Crystal & Symmetry & Case & Theory & Result \\
\hline
Tl2CdSnTe4 & I-42m, tetragonal & temperature: 300 & self-consistent phonons (a learned potential corrected by PBEsol, on DFT's structure as the potential relaxed it when warm) & vibrational free energy at 300 K (SCPH, PBEsol-corrected ML potential) -89.6 meV/atom; vibrational entropy at 300 K by SCPH in a potential corrected to PBEsol 431.2 J/(mol K); SCPH phonon stabilisation temperature with an interatomic potential corrected to PBEsol 0.0 K \\
LiY2AgS4 & C2/m & temperature: 300 & self-consistent phonons (a learned potential corrected by PBEsol, on DFT's structure as the potential relaxed it when warm) & vibrational free energy at 300 K (SCPH, PBEsol-corrected ML potential) -22.4 meV/atom; vibrational entropy at 300 K by SCPH in a potential corrected to PBEsol 265.6 J/(mol K) \\